BaZnSbTe4 (space group P21/c) by r²SCAN+rVV10 → volume of the conventional unit cell (28 atoms) 964.9 Å³
cubic LaSb3 (space group Pm-3m, No. 221) by DFT-PBE → volume of the conventional unit cell (4 atoms) 113.6 Å³, volume per atom 28.41 Å³
tetragonal V3Cu2 (space group I4/mmm, No. 139) by HSE12s → volume of the conventional unit cell (Z = 2) 125.3 Å³
tetragonal InGaTe2 (space group P4/mmm, No. 123) by AM05 → volume of the conventional unit cell 108.6 Å³, number of atoms in the cell 4
orthorhombic MgHf3Ir2NiIn2 (space group Amm2, No. 38) by DFT (r2SCAN) → volume of the conventional unit cell 322.5 Å³, number of atoms in the cell 18
orthorhombic In4P3As (space group Amm2, No. 38) by SevenNet-l3i5 (machine-learned potential) → volume of the conventional unit cell (16 atoms) 435.1 Å³
orthorhombic W2MoGe6 (space group C222, No. 21) by DFT-PBEsol → volume of the conventional unit cell (18 atoms) 268.1 Å³
monoclinic Fe3Co3AsP2 (space group Pm, No. 6) by MACE-MPA-0 (machine-learned potential) → volume of the conventional unit cell 101.3 Å³, number of formula units Z 1